First-principles data

r²SCAN run on spinel CdIn2S4 finished: isochoric heat capacity (50 K) = 49.0 J/(mol K), isochoric heat capacity (100 K) = 100.8 J/(mol K), isochoric heat capacity (200 K) = 147.0 J/(mol K), isochoric heat capacity (298 K) = 161.0 J/(mol K), isochoric heat capacity (600 K) = 170.8 J/(mol K), isochoric heat capacity (1000 K) = 173.6 J/(mol K) [measured: heat capacity 166.8 J/(mol K) (300 K)]
r2SCAN+rVV10 run on Pt1 Te2 Y6 (space group P-62m, #189) finished: energy above hull = 30 meV/atom, cohesive energy = 5.16 eV/atom, states at Fermi level = 0.80 per eV per atom, unenhanced Sommerfeld coefficient = 16.92 mJ/(mol K²), density = 6.74 g/cm³, formation energy with spin-orbit coupling = -1.019 eV/atom
r²SCAN run on C1 Ca4 N4 (space group Pnma, #62) finished: isochoric heat capacity (50 K) = 25.2 J/(mol K), isochoric heat capacity (100 K) = 81.0 J/(mol K), isochoric heat capacity (200 K) = 146.7 J/(mol K), isochoric heat capacity (298 K) = 174.6 J/(mol K), isochoric heat capacity (600 K) = 203.4 J/(mol K), isochoric heat capacity (1000 K) = 215.1 J/(mol K)
r²SCAN run on Ag1 Al1 S4 Si1 (space group I-4, #82) finished: lowest optical phonon at the zone centre (negative if imaginary) = 66.36 cm⁻¹, mean linear thermal expansion coefficient at 300 K = 9.664 10⁻⁶/K, mean Grüneisen parameter at 300 K = 0.769, heat capacity at constant pressure at 300 K = 149.38 J/(mol K), entropy at 298.15 K = 189.98 J/(mol K)
PBEsol run on Au1 Ba2 N1 (space group R3m, #160) finished: lowest optical phonon at the zone centre (negative if imaginary) = 54.67 cm⁻¹, mean linear thermal expansion coefficient at 300 K = 13.03 10⁻⁶/K, thermal expansion coefficient across the c axis at 300 K = -0.327 10⁻⁶/K, thermal expansion coefficient along the c axis at 300 K = 39.74 10⁻⁶/K, mean Grüneisen parameter at 300 K = 1.095, heat capacity at constant pressure at 300 K = 97.16 J/(mol K)
r²SCAN run on compound Ni3Sn2 finished: volume change on forming from the elements = -14.3 %, heat of formation = -128.0 kJ/mol, energy above competing phases = -18.5 kJ/mol
r²SCAN run on Bi4MnS7 (space group C2/m) finished: isochoric heat capacity (50 K) = 116 J/(mol K), isochoric heat capacity (100 K) = 202 J/(mol K), isochoric heat capacity (200 K) = 265 J/(mol K), isochoric heat capacity (298 K) = 283 J/(mol K), isochoric heat capacity (600 K) = 295 J/(mol K), isochoric heat capacity (1000 K) = 298 J/(mol K)
PBEsol+DMFT run on Co1 Ni1 Sb4 V2 (space group P-3m1, #164) finished: electronic heat capacity coefficient γ = 24.536 mJ/(mol K²)
r²SCAN run on As2 La1 Ti1 (space group R-3m, #166) finished: energy above hull = 125 meV/atom, cohesive energy = 4.91 eV/atom, states at Fermi level = 0.46 per eV per atom, unenhanced Sommerfeld coefficient = 4.36 mJ/(mol K²), density = 6.16 g/cm³
PET-MAD, harmonic, at constant volume, on a structure that the potential relaxed and DFT didn't run on As4 Hf3 La1 (space group P63/mmc, #194) finished: harmonic heat capacity at 298 K by a learned potential = 191.2 J/(mol K)
r2SCAN+U+rVV10 run on Cl6 K1 Mg1 Ti1 (space group C2/c, #15) finished: isochoric heat capacity (50 K) = 70.2 J/(mol K), isochoric heat capacity (100 K) = 137.7 J/(mol K), isochoric heat capacity (200 K) = 192.6 J/(mol K), isochoric heat capacity (298 K) = 208.8 J/(mol K), isochoric heat capacity (600 K) = 220.5 J/(mol K), isochoric heat capacity (1000 K) = 223.2 J/(mol K)
r²SCAN run on Bi2 Br1 O4 Pr1 (space group P4/mmm, #123) finished: vibrational entropy (50 K) = 31.2 J/(mol K), vibrational entropy (100 K) = 83.2 J/(mol K), vibrational entropy (200 K) = 169.6 J/(mol K), vibrational entropy (298 K) = 234.4 J/(mol K), vibrational entropy (600 K) = 363.2 J/(mol K), vibrational entropy (1000 K) = 462.4 J/(mol K)
r²SCAN run on SrCaAu10 (space group Pmmm) finished: energy above hull = 3 meV/atom, cohesive energy = 3.63 eV/atom, states at Fermi level = 0.30 per eV per atom, unenhanced Sommerfeld coefficient = 8.6 mJ/(mol K²), density = 13.83 g/cm³, formation energy with spin-orbit coupling = -0.468 eV/atom
PET-OMAD-S (machine-learned potential) run on Ag1 Pd1 Ti6 (space group Pm-3, #200) finished: lowest optical phonon at the zone centre (negative if imaginary) = 125.5 cm⁻¹, mean linear thermal expansion coefficient at 300 K = 11.04 10⁻⁶/K, mean Grüneisen parameter at 300 K = 1.695, heat capacity at constant pressure at 300 K = 191.36 J/(mol K), entropy at 298.15 K = 255.52 J/(mol K)
r²SCAN run on Ni1 Rh5 S8 (space group F-43m, #216) finished: energy above hull = 37 meV/atom, cohesive energy = 4.53 eV/atom, states at Fermi level = 0.66 per eV per atom, unenhanced Sommerfeld coefficient = 21.8 mJ/(mol K²), density = 5.96 g/cm³
r²SCAN run on Ag3 Sr3 Zn2 (space group Cmcm, #63) finished: energy above hull = 11 meV/atom, cohesive energy = 2.39 eV/atom, states at Fermi level = 0.55 per eV per atom, unenhanced Sommerfeld coefficient = 10.40 mJ/(mol K²), density = 5.63 g/cm³
r2SCAN+rVV10 run on Np2 Pa1 Rb3 Te6 (space group C2/m, #12) finished: energy above hull = 10 meV/atom, cohesive energy = 4.18 eV/atom, states at Fermi level = 0.48 per eV per atom, unenhanced Sommerfeld coefficient = 13.7 mJ/(mol K²), density = 6.22 g/cm³, formation energy with spin-orbit coupling = -1.258 eV/atom
first-order quasi-harmonic phonons in HSE06 (with r2SCAN's k-mesh correction) run on Ga1 N4 P1 Si1 (space group Cc, #9) finished: Reuss bulk modulus at 300 K by HSE06 = 214.3 GPa, mean linear thermal expansion from 300 to 1000 K by HSE06 = 3.0 10⁻⁶/K, mean linear thermal expansion at 300 K by HSE06 = 1.5 10⁻⁶/K, mean Grüneisen parameter at 300 K by HSE06 = 0.46, heat capacity at constant pressure at 300 K by HSE06 = 99.4 J/(mol K), thermal pressure coefficient at 300 K by HSE06 = 0.98 MPa/K
r²SCAN run on In3 Pt2 Rh1 Y3 (space group P-62m, #189) finished: energy above hull = 0.0 meV/atom, cohesive energy = 5.08 eV/atom, states at Fermi level = 0.80 per eV per atom, unenhanced Sommerfeld coefficient = 17.01 mJ/(mol K²), density = 9.48 g/cm³, formation energy with spin-orbit coupling = -1.037 eV/atom
PBEsol+DMFT run on Cr2 Ta5 (space group R-3m, #166), -1.5% biaxial strain in the (0001) plane finished: electronic heat capacity coefficient γ = 21.623 mJ/(mol K²)
r²SCAN run on L12 Fe3Ga finished: energy above hull = 0.0 meV/atom, cohesive energy = 4.33 eV/atom, states at Fermi level = 0.39 per eV per atom, unenhanced Sommerfeld coefficient = 3.68 mJ/(mol K²), density = 8.16 g/cm³
PBEsol run on SrCu2Si2 (space group Fmmm) finished: mean linear thermal expansion coefficient at 300 K = 13.18 10⁻⁶/K, mean Grüneisen parameter at 300 K = 1.636, heat capacity at constant pressure at 300 K = 118.25 J/(mol K), entropy at 298.15 K = 152.30 J/(mol K)
r²SCAN run on Sb1 Ta1 Ti2 (space group P4/mmm, #123) finished: lowest optical phonon at the zone centre (negative if imaginary) = 125.2 cm⁻¹, mean linear thermal expansion coefficient at 300 K = 8.374 10⁻⁶/K, thermal expansion coefficient across the c axis at 300 K = 8.650 10⁻⁶/K, thermal expansion coefficient along the c axis at 300 K = 7.823 10⁻⁶/K, mean Grüneisen parameter at 300 K = 1.667, heat capacity at constant pressure at 300 K = 96.48 J/(mol K)
r²SCAN run on Ag8 Ga1 (space group I4/mmm, #139) finished: energy above hull = 14 meV/atom, cohesive energy = 2.86 eV/atom, states at Fermi level = 0.26 per eV per atom, unenhanced Sommerfeld coefficient = 5.58 mJ/(mol K²), density = 10.04 g/cm³